AlY, thin (001)-oriented layer, ≈11 Å thick, Al → In substitution at the outermost Al sites
functional: MGGAC
work function φ: 3.74 eV

Pd<sub>3</sub>Y<sub>4</sub>Si (Pmm2, #25), (001) surface plane, top layer Y, then Pd, Pd, Y, Y and Pd
functional: r2SCAN meta-GGA
work function φ: 2.99 eV

monoclinic FeCoGe2 (No. 4), (201)-oriented surface
functional: r2SCAN meta-GGA
work function φ: 4.72 eV

ordered LaIn<sub>0.5</sub>Ga<sub>0.5</sub> (Fm-3m, #225), (110) surface plane, slab thickness = 13.5 Å
functional: HSE12
work function φ: 3.18 eV

AuCuCaSi<sub>2</sub> (I-4m2, #119), (101) surface plane, top layer a half-occupied layer of Ca, then Au
functional: r2SCAN meta-GGA
work function φ: 2.84 eV

GaAu<sub>4</sub>Hf, thin (100)-oriented layer, t<sub>film</sub> ≈ 7 Å, surface ∥ parent {110}_tet, Pd replacing the outermost Au
functional: DFT (PBEsol)
work function φ: 4.45 eV

Ga<sub>2</sub>InZn<sub>2</sub> (I4/mmm, #139), (101) surface plane, top layer a half-occupied layer of In, then Ga
functional: r2SCAN meta-GGA
work function φ: 4.29 eV

Hf<sub>2</sub>ScN<sub>3</sub> (P-3m1, #164), (10-10) surface plane, slab thickness = 5.5 Å
functional: SOGGA
work function φ: 4.11 eV

Ru<sub>2</sub>LaB<sub>2</sub> (Fddd, #70), (110) surface plane
functional: r2SCAN meta-GGA
work function φ: 4.16 eV

Ta4NbC5 (I4/m), (001) surface, 6.7 Å film
functional: r2SCAN+SOC
work function φ: 3.50 eV

Nb<sub>2</sub>NiS<sub>4</sub>Se<sub>2</sub> (C2/m, #12), 2D sheet, 1 monolayer
functional: r2SCAN+D3(BJ)
work function φ: 5.47 eV

Zn<sub>6</sub>Pr<sub>2</sub>Ge<sub>3</sub> (P-62m, #189), (0001) surface plane, top layer Pr<sub>2</sub>Zn<sub>3</sub>, then Zn<sub>3</sub>Ge<sub>3</sub>
functional: r2SCAN meta-GGA
work function φ: 3.51 eV

Sn<sub>2</sub>TlSe<sub>3</sub> (P-3m1, #164), (10-12) surface plane
functional: r2SCAN+rVV10
work function φ: 4.16 eV

dicobalt carbide (Pnnm, #58), (110) surface plane, top layer Co, then Co and 2 C
functional: r2SCAN meta-GGA
work function φ: 4.08 eV

SbTe (P-3m1, #164), (0001) surface plane, top layer Te, then Sb, Te, Sb, Te and Sb
functional: r2SCAN+rVV10
work function φ: 4.44 eV

Laves phase Fe<sub>3</sub>U<sub>2</sub>Ge, (10-11) surface plane, top layer 2 Fe, then Ge
functional: r2SCAN meta-GGA
work function φ: 4.15 eV

MoTaAs<sub>2</sub> (P-3m1, #164), (10-10) surface plane, slab thickness = 5.7 Å
functional: r2SCAN meta-GGA
work function φ: 4.67 eV

FeMnSc (Imma, #74), (001) surface plane, top layer Sc, then 2 Mn
functional: r2SCAN meta-GGA
work function φ: 3.43 eV

GaCo (P2<sub>1</sub>, #4), (201) surface plane
functional: r2SCAN meta-GGA
work function φ: 4.52 eV

RhSr<sub>2</sub> (Fm-3m, #225), (110) surface plane, slab thickness = 10.2 Å
functional: r2SCAN+D3(BJ)
work function φ: 2.80 eV

Sc2SiS (Cmcm), (010) surface
functional: r2SCAN+rVV10
work function φ: 3.29 eV

Al<sub>2</sub>PtNi (Fm-3m, #225), (211) surface plane, ISPIN = 1
functional: r2SCAN+rVV10
work function φ: 4.65 eV

FeMnVTi (F-43m, #216), (110) surface plane
functional: r2SCAN meta-GGA
work function φ: 4.45 eV

SnInBa<sub>2</sub> (P2<sub>1</sub>/m, #11), (100) surface plane, top layer Sn, then Ba
functional: r2SCAN meta-GGA
work function φ: 2.94 eV

Ti<sub>4</sub>C<sub>3</sub>N (Pm-3m, #221), (100) surface plane, top layer Ti<sub>2</sub>C<sub>2</sub>, then Ti<sub>2</sub>CN
functional: r2SCAN meta-GGA
work function φ: 4.13 eV

Ga<sub>3</sub>IrY<sub>3</sub> (C2/m, #12), (010) surface plane, top layer Ga3IrY3, then Ga3IrY3
functional: r2SCAN meta-GGA
work function φ: 3.67 eV

Al<sub>2</sub>Pd<sub>3</sub>Mg (P4/mmm, #123), (100) surface plane, top layer MgAl<sub>2</sub>, then 3 Pd
functional: r2SCAN meta-GGA
work function φ: 3.55 eV

GaVTi<sub>2</sub> (Cmcm, #63), (221) surface plane
functional: r2SCAN meta-GGA
work function φ: 4.17 eV

triiron aluminide (P6<sub>3</sub>/mmc, #194), (10-11) surface plane, slab thickness = 9.0 Å
functional: BLYP
work function φ: 3.86 eV

Au2In, (101) film, about 9 Å thick, with Sn for the outermost In
functional: r2SCAN meta-GGA
work function φ: 4.58 eV

ordered Hf<sub>0.5</sub>Ti<sub>1.5</sub>Mn (P4/mmm, #123), (110) surface plane, slab thickness = 8.5 Å
functional: HSE06 hybrid DFT
remark: doubtful: a missing or small moment may come from starting with too little spin, or none
work function φ: 4.24 eV

Rh<sub>3</sub>Zr<sub>2</sub>Hf (P-3m1, #164), (11-20) surface plane
functional: r2SCAN meta-GGA
work function φ: 3.89 eV